Calculated properties

Crystal, Symmetry, Case, Functional, Result
tetragonal MnGe₂O₆, P4₂/mnm, -, r2SCAN+U, vibrational entropy (50 K) 2.7 J/(mol K); vibrational entropy (100 K) 17.1 J/(mol K); vibrational entropy (200 K) 67.5 J/(mol K); vibrational entropy (298 K) 119.7 J/(mol K); vibrational entropy (600 K) 245.7 J/(mol K); vibrational entropy (1000 K) 352.8 J/(mol K)
monoclinic Ca₂Rh₂Bi, C2/c, -, r2SCAN, energy above hull 65 meV/atom; cohesive energy 4.07 eV/atom; states at Fermi level 0.31 per eV per atom; unenhanced Sommerfeld coefficient 3.65 mJ/(mol K²); density 7.24 g/cm³; formation energy with spin-orbit coupling -0.573 eV/atom
monoclinic Sc₄As₂TeSe, P2/m, -, r2SCAN, energy above hull 40 meV/atom; cohesive energy 4.95 eV/atom; states at Fermi level 0.46 per eV per atom; unenhanced Sommerfeld coefficient 8.64 mJ/(mol K²); density 5.11 g/cm³; formation energy with spin-orbit coupling -1.615 eV/atom
hexagonal ScPt₃Ga₂, P6₃/mmc, -, r2SCAN, energy above hull 0.0 meV/atom; cohesive energy 5.46 eV/atom; states at Fermi level 0.29 per eV per atom; unenhanced Sommerfeld coefficient 4.02 mJ/(mol K²); density 13.3 g/cm³; formation energy with spin-orbit coupling -0.975 eV/atom
monoclinic GaAl₃N₄, Pm, -, PET-OMAD-S (machine-learned potential), lowest optical phonon at the zone centre (negative if imaginary) 165.0 cm⁻¹; mean linear thermal expansion coefficient at 300 K 3.380 10⁻⁶/K; mean Grüneisen parameter at 300 K 0.781; heat capacity at constant pressure at 300 K 128.48 J/(mol K); entropy at 298.15 K 95.36 J/(mol K)
hexagonal Co₃Ni, P6̄m2, external pressure of 8 GPa, PBEsol+DMFT, electronic heat capacity coefficient γ 49.20 mJ/(mol K²)
trigonal Ba₂SrS₃, P3̄m1, -, r2SCAN, entropy at 298.15 K 226.02 J/(mol K)
Ti2AgPdGa2, P-6m2, at 12 GPa, PBEsol+DMFT, electronic heat capacity coefficient γ 11.448 mJ/(mol K²)